Computed values

K₃AuS₁₃ in P2/c, monoclinic by r2SCAN+rVV10 => distance to the convex hull 0.0 meV atom⁻¹, atomisation energy per atom 3.22 eV per atom, density 2.84 g/cm^3, formation energy with SOC -0.479 eV per atom
RhSi₃P₃ in P1, triclinic by r2SCAN meta-GGA => distance to the convex hull 115 meV atom⁻¹, atomisation energy per atom 4.61 eV per atom, density 3.99 g/cm^3
Nd₂ScRhO₆ in P2₁/c, monoclinic by r2SCAN meta-GGA (remark: 4f levels left out) => distance to the convex hull 0.0 meV atom⁻¹, density 7.06 g/cm^3
Sr3Mn2HfO9 in P-3m1 by r2SCAN+U => distance to the convex hull 15 meV atom⁻¹, density 6.50 g/cm^3, formation energy with SOC -2.934 eV per atom
gray elemental selenium by r2SCAN+rVV10 => distance to the convex hull 0.0 meV atom⁻¹, atomisation energy per atom 2.70 eV per atom, density 4.88 g/cm^3; vs expt.: cohesive energy = 227.2 kJ/mol (sublimation enthalpy to atoms), density = 4.8 g/cm³ (hexagonal, 300 K)
C₁₀H₆CoN₆NaO₈ in P-1, triclinic by r2SCAN+rVV10 => distance to the convex hull 346 meV atom⁻¹, atomisation energy per atom 5.07 eV per atom, density 2.12 g/cm^3
C₇H₅N₃O in P2₁/c, monoclinic by r2SCAN+rVV10 => distance to the convex hull 383 meV atom⁻¹, atomisation energy per atom 5.12 eV per atom, density 1.52 g/cm^3
LaAsS₃ in Pna2₁, orthorhombic by r2SCAN meta-GGA => distance to the convex hull 39 meV atom⁻¹, atomisation energy per atom 4.46 eV per atom, density 4.30 g/cm^3
K₂SrCeTe₄ in P2/m, monoclinic by r2SCAN+rVV10 => distance to the convex hull 43 meV atom⁻¹, atomisation energy per atom 3.82 eV per atom, density 4.49 g/cm^3, formation energy with SOC -1.556 eV per atom
Tl3Y2ScS6 in C2/m by r2SCAN+rVV10 => distance to the convex hull 8 meV atom⁻¹, atomisation energy per atom 4.89 eV per atom, density 5.74 g/cm^3, formation energy with SOC -1.647 eV per atom
Ba₃CdRe₂O₉ in P-3m1, trigonal by r2SCAN meta-GGA => distance to the convex hull 13 meV atom⁻¹, atomisation energy per atom 5.52 eV per atom, density 8.24 g/cm^3, formation energy with SOC -2.324 eV per atom
SrNb2O3(PO4)2 in R-3m by r2SCAN meta-GGA => distance to the convex hull 32 meV atom⁻¹, atomisation energy per atom 6.11 eV per atom, density 3.81 g/cm^3
C₁₀H₁₂N₆O₂ in P2₁/c, monoclinic by r2SCAN+rVV10 => distance to the convex hull 233 meV atom⁻¹, atomisation energy per atom 4.79 eV per atom, density 1.55 g/cm^3
FeIF₃ in P2₁/c, monoclinic by r2SCAN+U => distance to the convex hull 173 meV atom⁻¹, density 3.70 g/cm^3, formation energy with SOC -1.936 eV per atom
CuFe₂V₃O₁₂ in P-1, triclinic by r2SCAN+U => distance to the convex hull 66 meV atom⁻¹, density 3.70 g/cm^3
K₃Cr(AsO₄)₂ in P-3m1, trigonal by r2SCAN+U => distance to the convex hull 41 meV atom⁻¹, density 3.72 g/cm^3